DFT results

With rev-vdW-DF2, we obtain for HfTe in R-3m a net magnetic moment of 0.00 μB/formula unit.

Calculations on RuPtAgAl in F-43m with LAK (remark: doubtful: the run may have ended in a false, metastable or unconverged electronic or spin state) yield a net moment of 0.00 μB per formula unit.

Calculations on ZrCo7 in P-6m2 with BLYP (remark: another spin order may be lower) yield a net moment of 8.18 μB per formula unit.

Calculations on VFeCo4B8 in C2/m with DFT (PBEsol) (remark: another spin order may be lower) yield a total spin moment of 2.03 μB per formula unit.

With DFT (r2SCAN), we obtain for Ni5Al6 in Immm a magnetic moment of 0.00 μB/formula unit.

Calculations on CoFe2O4 in Imma with hybrid DFT (HSE06) yield a magnetic moment of 3.00 μB per formula unit.

With DFT (r2SCAN), we obtain for Zn15PdO16 in P1 (remark: the magnetic order is undecided) a total magnetic moment of 2.00 μB per formula unit.

Calculations on Ba2WMoO6 in I4/mmm with r2SCAN+U (remark: the magnetic order is undecided) yield a magnetic moment of 0.00 μB per formula unit.

With optB88-vdW, we obtain for Ti5Co in P4/mmm a net magnetic moment of 0.20 μB per formula unit.

Calculations on AgIrTe4 in P2/m with r2SCAN+rVV10 yield a net magnetic moment of 0.00 μB per formula unit.

Calculations on Co4CuAl3 in P4mm with DFT (r2SCAN) (remark: another spin order may be lower) yield a magnetic moment per formula unit of 5.80 μB.

Calculations on Ti2SnO6 in P2_1/c with r2SCAN+rVV10 yield a net moment per formula unit of 0.00 μB.

Calculations on NaTl2GaF6 in Fm-3m with r2SCAN+rVV10 yield a total magnetic moment of 0.00 μB per formula unit.

Calculations on Rb3Ac2AuS4 in P2_1/c with DFT (r2SCAN) yield a magnetic moment of 0.00 μB per formula unit.

With r2SCANh, we obtain for Zn16SnSi7O32 in I-4 a magnetic moment of 0.00 μB per formula unit.

Calculations on TaWCoBi in Cmcm with DFT (r2SCAN) yield a magnetic moment of 0.00 μB per formula unit.

Calculations on SrScSi4N7 in P6_3mc with DFT (r2SCAN) yield a net moment per formula unit of 0.00 μB.

Calculations on NbSCl in R3m with vdW-DF-cx yield a net moment per formula unit of 0.00 μB.

Calculations on Mn2Ni4Zn in P2/m with DFT (r2SCAN) yield a total magnetic moment of 7.69 μB/formula unit.

With DFT (r2SCAN), we obtain for MnCo2Ga8 in Cmmm (remark: the magnetic order is undecided) a magnetic moment of 0.00 μB per formula unit.

With DFT (LDA), we obtain for BiGa2FeO6 in R3 (remark: not the ground state) a net magnetic moment of 5.0 μB/formula unit.

With DFT (r2SCAN), we obtain for Hg2Ta2O7 in Imma a net moment of 0.00 μB/formula unit.

Calculations on 2H-GaS with r2SCAN+rVV10 yield a magnetic moment of 0.00 μB per formula unit.

Calculations on Cr(SH)S in Pnma with DFT (r2SCAN) yield a net moment per formula unit of 3.0 μB.

Calculations on MnZn in P4/mmm with TPSS (remark: another spin order may be lower) yield a net moment per formula unit of 2.88 μB.

Calculations on IrO(OH) in Pmn2_1 with r2SCAN+rVV10 yield a total spin moment per formula unit of 0.00 μB.

With DFT (r2SCAN), we obtain for Co3Ni4ZnGa4 in Pmma (remark: the magnetic order is undecided) a total magnetic moment of 5.23 μB per formula unit.

Calculations on K2Na2PdSe3 in Cmcm with r2SCAN+rVV10 yield a net moment per formula unit of 0.00 μB.

Calculations on Ca8BiMo15O32 in C2/m with r2SCAN+U yield a net moment of 3.00 μB/formula unit.

Calculations on Cu3OsO6 in Ia-3 with r2SCAN+U yield a net moment of 1.0 μB per formula unit.

With r2SCAN+U, we obtain for Na2V3O5 in Cm a magnetic moment of 0.00 μB per formula unit.

Calculations on Eu2IrGa3 in Cm with DFT (r2SCAN) yield a total spin moment per formula unit of 13.77 μB.